Calculated properties

Compound; Space group; Case; Functional; Remark; Result; lab value
Mg1 Se2 Zn1; Cm, No. 8; -; PET-OMat-S (machine-learned potential); -; formation energy -1.0 eV/atom; -
Al1 C3 Ge2 N1 Si1; Pm, No. 6; -; DFT-PBEsol; -; formation energy -0.1 eV/atom; -
Ca2Ge3O8; C2/m; -; DD-RSH-CAM with spin-orbit coupling; -; calculated band gap 6.8 eV; -
Zn on AlN(10-10); -; -; DFT (r2SCAN); -; interface energy 1.64 J/m²; -
Y3Ir8Zn; R3m; -; DFT (r2SCAN); -; calculated band gap with spin-orbit coupling 0.00 eV; -
S5 Te1 Zr3; P31m, No. 157; freestanding sheet, N = 3 layers; PET-MAD-S 1.6+D3(BJ) (machine-learned potential); -; cleavage energy 0.4 J/m2; -
Ag1 Nb1 Rb2 S4; Fddd, No. 70; electron transport; HSE06 with spin–orbit coupling; -; "highest power factor over relaxation time (300 K) 14 ×10¹⁰ W/(m K² s); highest power factor over relaxation time (600 K) 17 ×10¹⁰ W/(m K² s); highest power factor over relaxation time (900 K) 17 ×10¹⁰ W/(m K² s)"; -
Pt4 Sn1; I4/m, No. 87; -; DFT (r2SCAN); -; "absorption of a small sphere in water (400 to 700 nm) 18 μm²/μm³; absorption of a small sphere in water (700 to 1350 nm) 4.7 μm²/μm³"; -
Mn1 Ru3 Zr4; P4/mmm, No. 123; -; DFT (r2SCAN); -; "resistivity times mean free path along worst axis 18.8 ×10⁻¹⁶ Ω m²; spin polarisation of current 17 %"; -
sodium metaborate (NaBO2); Cmc21, No. 36; -3% [010] uniaxial strain; GLLB-SC; -; calculated smallest direct gap 8.720 eV; -
cinnabar-type HgSe; P3221; -; DD-r2SCANH; -; calculated band gap 1.6 eV; HgSe (F-43m): band gap 0.0 eV (zero-gap material)
Cs8CmO6; P-1; -; r2SCAN+rVV10; -; "electron mass within layers 7.2 m_e; electron density of states mass 4.2 m_e; effective density of conduction states at 300 K 2.2e+20 per cm³; distance to the next conduction band of its spin 0.35 eV; distance to the conduction bottom of the other spin 0.45 eV; hole mass 31 m_e"; -
Sr10O(PO4)6; P3; -; DFT (r2SCAN); -; largest electrons' part of the Pockels coefficient 0.70 pm/V; -
CoIn(BO3)2; R-3; -; r2SCAN+U; -; mean electron effective mass 6.20 m_e; -
La6 Lu1 O2 Sc1; Fm-3m, No. 225; -0.5% (001) biaxial strain; DFT-PBEsol; -; lowest optical phonon at the zone centre (negative if imaginary) 48.04 cm⁻¹; -
Al0.95Si0.05O1.31N0.15 glass; -; -; DFT (r2SCAN); a learned potential made the glass; static dielectric constant 8.826; -
Fe3Co; P4/mmm; -; DFT-PBEsol; -; "plasma energy (carriers by spin, majority) 4.8 eV; states at Fermi level (carriers by spin, majority) 0.33 per eV per atom; electron phonon coupling lambda (carriers by spin, majority) 0.13; transport electron phonon coupling (carriers by spin, majority) 0.14; plasma energy (carriers by spin, minority) 2.5 eV; states at Fermi level (carriers by spin, minority) 0.37 per eV per atom"; -
Bi2 Ga1 In3; Pmc21, No. 26; -; r2SCAN+rVV10; -; "interband ε2 (0.5 eV) 138; interband ε2 (0.75 eV) 94; interband ε2 (1 eV) 81; interband ε2 (1.25 eV) 63; interband ε2 (1.5 eV) 54; interband ε2 (2 eV) 29"; -
YBCO6.5 (Ba4Y2Cu6O13); Pmmm, No. 47; (010) surface, terminated by Ba (out of Ba2YO2) over Cu3O5, Ba2YO2 and Cu3O4; DFT (r2SCAN); -; work function 2.2 eV; -
SnNb2O6; R3; holes; r2SCAN with spin–orbit coupling; -; "highest power factor over relaxation time (300 K) 18 ×10¹⁰ W/(m K² s); highest power factor over relaxation time (600 K) 15 ×10¹⁰ W/(m K² s); highest power factor over relaxation time (900 K) 13 ×10¹⁰ W/(m K² s)"; -
indium gallium zinc oxide (InGaZnO4); P2/m, No. 10; complex formed by a N-for-O substitution and a vacancy on the Zn sublattice, alloy in an ordered configuration; DFT (r2SCAN); "N_O–v_Zn(+2) can rearrange into a lower defect; the host may rearrange around N_O–v_Zn(+2); N_O–v_Zn can rearrange into a lower defect; N_O(+4) may not be converged"; binding energy (positive if they attract) (N_O(+4) + v_Zn(-2) → N_O–v_Zn(+2)) 4.68 eV; -
Ca5 Ge1 Pd2; I4/mcm, No. 140; -; DFT (r2SCAN); -; "magnetisation 0.029 T; spin polarisation at Fermi level 22 %"; -
film of BaB2Se6(001) on La2Zr2O7(110); -; -; r2SCAN+rVV10 with HSE06 band edges; -; "valence offset (film less substrate) 1.69 eV; conduction offset (film less substrate) -1.26 eV"; -
As7 Ba2 Pd12; P-3, No. 147; -; DFT (r2SCAN); -; "states at the Fermi level per eV per atom of its element (Ba 5d) 0.50; states at the Fermi level per eV per atom of its element (Pd 4d) 0.46; states at the Fermi level per eV per atom of its element (As 4s) 0.043; states at the Fermi level per eV per atom of its element (As 4p) 0.65"; -
Al1 Ni1 Sc2; P4/mmm, No. 123; -; DFT (r2SCAN); -; formation energy -0.5 eV/atom; -
Pd3 Ti2 Zn6 Zr1; Imm2, No. 44; -; r2SCAN+D3(BJ); -; formation energy -0.5 eV/atom; -
strontium dioxide (SrO2); Pa-3, No. 205; -; DFT-PBEsol; -; calculated band gap 3.0 eV; -
CH10AlFN2O6P2; Cmcm; -; r2SCAN+rVV10; -; mean Bader basin volume (F) 13.5 Å³; -
Bi2 Cu1 Ir1 O8; Cmmm, No. 65; -; DFT (r2SCAN); -; "shear modulus 60.7 GPa; Young's modulus 160 GPa; Poisson ratio 0.32; density 8.94 g/cm³; hydrostatic bulk modulus 142 GPa; universal anisotropy index 2.6"; -
K1 O6 S1 V1; P212121, No. 19; temperature: 300 K; DFT (r2SCAN); -; "lattice thermal conductivity within one 100 nm grain (b) 0.76 W/(m K); lattice thermal conductivity within one 100 nm grain (c) 0.79 W/(m K)"; -
Pm2 Tb1 Te6 Tl3; C2/m, No. 12; -; r2SCAN+rVV10; -; "electron mass (along a) 0.40 m_e; electron mass (along b) 0.42 m_e; electron mass (normal to the ab plane) 4.2 m_e"; -
Mg2 Sb1; C2/m, No. 12; -; DFT (r2SCAN); -; states at the Fermi level 0.31 per eV per atom; -